Computed values

Crystal	Symmetry	Method	Result
SrZnSb₃	#11	r2SCAN meta-GGA	unit cell volume 310.8 Å³; number of atoms in the cell 10; volume per atom 31.08 Å³
InGa3PAs3	Pmm2	PET-OMAD-S (machine-learned potential)	cell volume V 186.8 Å³; number of atoms in the cell 8; volume per atom 23.35 Å³
MgZnO₂	#31	revPBE+D3	volume of the unit cell 99.29 Å³; number of formula units Z 2; volume per atom 12.41 Å³
RbY₂TlS₄	#187	r2SCAN meta-GGA	unit-cell volume (8 atoms) 214.1 Å³; volume per atom 26.76 Å³
Cs₂Ga₂AsPO	#8	DFT (PBEsol)	conventional cell volume (14 atoms) 351.6 Å³; volume per atom 25.11 Å³
HfTiO4	P21/m	DFT (PBEsol)	volume of the conventional unit cell (12 atoms) 220.8 Å³; volume per atom 18.40 Å³
Ga₃NAs₂	#44	MACE-MPA-0 (machine-learned potential)	unit cell volume 231.1 Å³; number of atoms in the cell 12
ZnCN₂ (zinc cyanamide)	#194	DFT (PBEsol)	unit cell volume (Z = 2) 84.20 Å³
Cr₃MnO₈	#8	DFT (PBEsol)	unit cell volume (24 atoms) 257.1 Å³
Mn5Si3-type Y₅Si₃	-	DFT (PBE)	volume of the unit cell (16 atoms) 394.7 Å³
D022 VPt3	I4/mmm	r2SCAN meta-GGA	volume of the conventional unit cell (8 atoms) 117.9 Å³
BaCu₂O₂	#141	r2SCAN meta-GGA	unit cell volume 329.8 Å³; number of atoms in the cell 20
Bi₃SbSeTe₅	#160	DFT-LDA	unit cell volume (hexagonal axes, Z = 3) 941.0 Å³
InGa₃Se₄	#156	rVV10	unit cell volume 214.4 Å³; number of atoms in the cell 8
TiZr₃N₄	#47	SOGGA11	volume of the unit cell 90.59 Å³; number of formula units Z 1
BePb₄S₃Se₂	#139	HSE06 hybrid DFT	unit cell volume (20 atoms) 545.1 Å³
CaAgSeI	R-3m	DFT-LDA	unit-cell volume (hexagonal axes) 646.1 Å³; number of formula units Z 6
ErAgTe₂	#156	optB86b-vdW	unit cell volume 123.7 Å³; number of atoms in the cell 4
IrCuGa₄	#141	r2SCAN meta-GGA	cell volume V 394.8 Å³; number of formula units Z 4
BiSeI (bismuth selenoiodide)	#62	PET-OMAD-S (machine-learned potential)	conventional cell volume 383.8 Å³; number of formula units Z 4
Pb₂SnNbO₆	#123	DFT-LDA	unit cell volume 131.9 Å³; number of atoms in the cell 10; volume per atom 13.19 Å³
La₂Pd₆Sb	#12	r2SCAN meta-GGA	unit cell volume (Z = 2) 360.9 Å³; volume per atom 20.05 Å³
InGa₅AlSb₇	#160	DFT (PBEsol)	unit-cell volume (hexagonal axes, 42 atoms) 1238 Å³; volume per atom 29.47 Å³
CsPaIrO6	Imma	r2SCAN meta-GGA	volume of the conventional unit cell 629.3 Å³; number of atoms in the cell 36; volume per atom 17.48 Å³